Calculations on the point defect Zr_Pr in Pr₂(HPO₃)₃·H₂O [#14] (4e (0.09, 0.21, 0.46), μ_i from equilibrium with the host's decomposition phases) with r2SCAN with HSE06 band edges yield a formation energy with Fermi level at valence band top (charge +1) of -2.59 eV, a formation energy with Fermi level at valence band top (charge 0) of 2.48 eV and a formation energy with Fermi level at valence band top (charge -1) of 9.02 eV.
Calculations on the point defect v_Sr in ordered Ba₁.₅Sr₀.₅ZnWO₆ [#160] (Δμ at the growth limit of lowest defect ΔH_f) with r2SCAN with HSE06 band edges (remark: further charges may be stable) yield a formation energy with Fermi level at valence band top (charge +4) of 2.23 eV, a formation energy with Fermi level at valence band top (charge +2) of 2.27 eV, a formation energy with Fermi level at valence band top (charge +1) of 3.45 eV, a formation energy with Fermi level at valence band top (charge 0) of 4.43 eV and a formation energy with Fermi level at valence band top (charge -2) of 6.03 eV.
With r2SCAN with HSE06 band edges, we obtain for the point defect v_Ga in BaFGaO₄Sr₂ [#140] (Δμ at the growth limit of lowest defect ΔH_f) a formation energy with Fermi level at valence band top (charge +3) of 0.21 eV, a formation energy with Fermi level at valence band top (charge +2) of 0.78 eV, a formation energy with Fermi level at valence band top (charge +1) of 2.08 eV, a formation energy with Fermi level at valence band top (charge 0) of 3.64 eV, a formation energy with Fermi level at valence band top (charge -1) of 5.48 eV and a formation energy with Fermi level at valence band top (charge -2) of 7.36 eV.
Calculations on the point defect Al_Zn in BeTe₄Zn₃ [#215] (Δμ at the growth limit of lowest defect ΔH_f) with r2SCAN+rVV10 with HSE06 band edges yield a formation energy with Fermi level at valence band top (charge +1) of -0.84 eV, a formation energy with Fermi level at valence band top (charge 0) of 1.79 eV and a formation energy with Fermi level at valence band top (charge -1) of 3.75 eV.
With r2SCAN with HSE06 band edges, we obtain for the point defect Mg_In in ordered In₁.₇₅Ga₀.₂₅O₃ [#15] (4a position (0, 0, 0), optimal growth conditions for forming this defect) (remark: further charges may be stable) a formation energy with Fermi level at valence band top (charge +1) of 2.31 eV, a formation energy with Fermi level at valence band top (charge 0) of 2.23 eV and a formation energy with Fermi level at valence band top (charge -1) of 3.06 eV.
With r2SCAN with HSE06 band edges, we obtain for a substitutional vanadium impurity at the beryllium site in ordered BeTe₀.₇₅Se₀.₂₅ [#115] (at (0, 0.5, 0.61), Wyckoff 2g, synthesis conditions most conducive to this defect) a formation energy with Fermi level at valence band top (charge +1) of 0.51 eV, a formation energy with Fermi level at valence band top (charge 0) of 1.18 eV, a formation energy with Fermi level at valence band top (charge -1) of 3.59 eV and a formation energy with Fermi level at valence band top (charge -2) of 6.76 eV.
With r2SCAN+rVV10 with HSE06 band edges, we obtain for the point defect v_As in ordered MgSnAs₁.₅P₀.₅ [#5] (2a position (0, 0.26, 0), optimal growth conditions for forming this defect) a formation energy with Fermi level at valence band top (charge +1) of 1.41 eV, a formation energy with Fermi level at valence band top (charge 0) of 1.93 eV and a formation energy with Fermi level at valence band top (charge -1) of 2.71 eV.
With r2SCAN with HSE06 band edges, we obtain for the point defect v_S in CuGaSSe [#24] (Δμ at the growth limit of lowest defect ΔH_f) a formation energy with Fermi level at valence band top (charge +2) of 1.40 eV, a formation energy with Fermi level at valence band top (charge 0) of 1.77 eV and a formation energy with Fermi level at valence band top (charge -2) of 4.62 eV.
Calculations on the point defect v_Si in stannite CdCu₂SiTe₄ [#121] (Δμ at the growth limit of lowest defect ΔH_f) with r2SCAN+rVV10 with HSE06 band edges yield a formation energy with Fermi level at valence band top (charge +2) of 1.97 eV and a formation energy with Fermi level at valence band top (charge -4) of 5.94 eV.
With r2SCAN with HSE06 band edges, we obtain for the point defect Y_Sr in F₄La₂S₂Sr [#139] (Δμ at the growth limit of lowest defect ΔH_f) (remark: further charges may be stable) a formation energy with Fermi level at valence band top (charge +1) of -2.39 eV and a formation energy with Fermi level at valence band top (charge 0) of 0.31 eV.
Calculations on the point defect Yᵢ in AgTe₂Y [#113] (Δμ at the growth limit of lowest defect ΔH_f) with r2SCAN+rVV10 with HSE06 band edges (remark: further charges may be stable) yield a formation energy with Fermi level at valence band top (charge +3) of 0.58 eV, a formation energy with Fermi level at valence band top (charge +2) of 1.45 eV and a formation energy with Fermi level at valence band top (charge +1) of 2.65 eV.
With r2SCAN+rVV10 with HSE06 band edges, we obtain for the point defect Oᵢ in F₂OPt [#29] (μ_i fixed by the host's decomposition phases) a formation energy with Fermi level at valence band top (charge 0) of 2.96 eV.
Calculations on the point defect Al_Ti in tetragonal perovskite barium metatitanate (Δμ at the growth limit of lowest defect ΔH_f) with r2SCAN with HSE06 band edges (remark: By its imaginary polar vibration the perfect crystal would distort at 0 K, and these numbers are for the undistorted form) yield a formation energy with Fermi level at valence band top (charge -1) of 2.01 eV.
With r2SCAN with HSE06 band edges, we obtain for the point defect F_O in double perovskite lanthanum magnesium titanate (lattice site 4e (0.33, 0.22, 0.04), growth environment where the defect forms most readily) (remark: further charges may be stable) a formation energy with Fermi level at valence band top (charge +1) of -3.57 eV.
With r2SCAN with HSE06 band edges, we obtain for the point defect K_Ba in low-barium disilicate (Δμ at the growth limit of lowest defect ΔH_f) (remark: further charges may be stable) a formation energy with Fermi level at valence band top (charge 0) of 1.58 eV and a formation energy with Fermi level at valence band top (charge -1) of 3.40 eV.
Calculations on the point defect Co_Al in sillimanite (Al₂O₅Si) (4a position (0, 0, 0), optimal growth conditions for forming this defect) with r2SCAN with HSE06 band edges yield a formation energy with Fermi level at valence band top (charge -1) of 4.21 eV and a formation energy with Fermi level at valence band top (charge -2) of 11.29 eV.
Calculations on the point defect Pᵢ in AlK₃P₂ [#2] (Δμ at the growth limit of lowest defect ΔH_f) with r2SCAN+rVV10 with HSE06 band edges (remark: further charges may be stable) yield a formation energy with Fermi level at valence band top (charge +1) of 0.98 eV, a formation energy with Fermi level at valence band top (charge 0) of 0.38 eV, a formation energy with Fermi level at valence band top (charge -1) of 1.17 eV, a formation energy with Fermi level at valence band top (charge -2) of 3.46 eV and a formation energy with Fermi level at valence band top (charge -3) of 4.50 eV.
Calculations on the point defect F_O in lead fluoride sulfate (Pb₂(SO₄)F₂) [#15] (at (0.09, 0.36, 0.29), Wyckoff 8f, defect E_form minimized over allowed chemical potentials) with r2SCAN with HSE06 band edges yield a formation energy with Fermi level at valence band top (charge +1) of -1.31 eV and a formation energy with Fermi level at valence band top (charge -1) of 3.09 eV.
Calculations on Zn on Te's site in Mg3ZnTe4 [P-43m] (in the growth that favours it most) with r2SCAN+rVV10 with HSE06 band edges (remark: further charges may be stable) yield a formation energy with Fermi level at valence band top (charge +2) of 0.55 eV, a formation energy with Fermi level at valence band top (charge +1) of 1.83 eV, a formation energy with Fermi level at valence band top (charge 0) of 3.23 eV, a formation energy with Fermi level at valence band top (charge -1) of 5.50 eV, a formation energy with Fermi level at valence band top (charge -2) of 8.45 eV and a formation energy with Fermi level at valence band top (charge -3) of 12.13 eV.
With r2SCAN with HSE06 band edges, we obtain for the point defect O_P in BeP₂Sn [#122] (Δμ at the growth limit of lowest defect ΔH_f) (remark: further charges may be stable) a formation energy with Fermi level at valence band top (charge +1) of 2.90 eV, a formation energy with Fermi level at valence band top (charge 0) of 3.63 eV and a formation energy with Fermi level at valence band top (charge -1) of 4.13 eV.
With r2SCAN with HSE06 band edges, we obtain for the point defect v_O in calcium monoaluminate (CaAl₂O₄) [#14] (lattice site 4e (0.49, 0.66, 0.56), growth environment where the defect forms most readily) (remark: further charges may be stable) a formation energy with Fermi level at valence band top (charge +2) of -6.69 eV, a formation energy with Fermi level at valence band top (charge +1) of -2.43 eV and a formation energy with Fermi level at valence band top (charge 0) of 0.95 eV.
Calculations on the point defect Dy_Zn in leiteite zinc metaarsenite (Δμ at the growth limit of lowest defect ΔH_f) with r2SCAN+rVV10 with HSE06 band edges yield a formation energy with Fermi level at valence band top (charge +1) of -0.92 eV, a formation energy with Fermi level at valence band top (charge 0) of 2.57 eV and a formation energy with Fermi level at valence band top (charge -1) of 6.19 eV.
Calculations on Mg on Y's site in Y4Zr3O12 [P-1] (site 2i at 0.3 0.13 0.61, in the growth that favours it most) with r2SCAN with HSE06 band edges (remark: further charges may be stable) yield a formation energy with Fermi level at valence band top (charge +1) of 1.52 eV, a formation energy with Fermi level at valence band top (charge 0) of 2.37 eV and a formation energy with Fermi level at valence band top (charge -1) of 3.46 eV.
Calculations on Ca vacancy in CaCuP [P63/mmc] (in the growth that favours it most) with r2SCAN with HSE06 band edges yield a formation energy with Fermi level at valence band top (charge 0) of 0.54 eV, a formation energy with Fermi level at valence band top (charge -1) of 0.55 eV and a formation energy with Fermi level at valence band top (charge -2) of 0.59 eV.